* Zr2Ti2BiSb [I4mm]: PBEsol+DMFT coefficient of the T-linear term in the electronic heat capacity 10.578 mJ/(mol K²)
* BaTiAs2 [P63/mmc]: PBEsol+DMFT coefficient of the T-linear term in the electronic heat capacity 2.292 mJ/(mol K²)
* Sn2TiTe6 [R-3]: PBEsol+DMFT coefficient of the T-linear term in the electronic heat capacity 16.866 mJ/(mol K²)
* HfVCN [P-6m2], on the lattice of HfNbCN: PBEsol+DMFT coefficient of the T-linear term in the electronic heat capacity 2.064 mJ/(mol K²)
* Co2Al2GaSi [Imma]: PBEsol+DMFT coefficient of the T-linear term in the electronic heat capacity 11.748 mJ/(mol K²)
* TaV2Ge6 [C222], (001) surface, 13.2 Å film: PBEsol+DMFT coefficient of the T-linear term in the electronic heat capacity 42.696 mJ/(mol K²)
* CaRu2O6 [P-31m], (11-20) surface, 7.8 Å film: PBEsol+DMFT coefficient of the T-linear term in the electronic heat capacity 9.963 mJ/(mol K²)
* ScCu3O6 [Cmmm]: PBEsol+DMFT coefficient of the T-linear term in the electronic heat capacity 26.82 mJ/(mol K²)
* TiPtAg [I4mm]: PBEsol+DMFT coefficient of the T-linear term in the electronic heat capacity 4.242 mJ/(mol K²)
* V4SiTe8 [F-43m]: PBEsol+DMFT coefficient of the T-linear term in the electronic heat capacity 108.62 mJ/(mol K²)
* HfRu2P2 [I4/mmm]: PBEsol+DMFT coefficient of the T-linear term in the electronic heat capacity 4.225 mJ/(mol K²)
* IrCo4Pt [P-3m1], (10-10) surface, 4.5 Å film: PBEsol+DMFT coefficient of the T-linear term in the electronic heat capacity 151.56 mJ/(mol K²)
* Ti2S [P63/mmc]: PBEsol+DMFT coefficient of the T-linear term in the electronic heat capacity 5.547 mJ/(mol K²)
* NaTi2O4 [Fd-3m]: PBEsol+DMFT coefficient of the T-linear term in the electronic heat capacity 12.915 mJ/(mol K²)
* Fe3Ru5 [P2/m]: PBEsol+DMFT coefficient of the T-linear term in the electronic heat capacity 44.232 mJ/(mol K²)
* Co8Pt3 [C2/m]: PBEsol+DMFT coefficient of the T-linear term in the electronic heat capacity 204.1 mJ/(mol K²)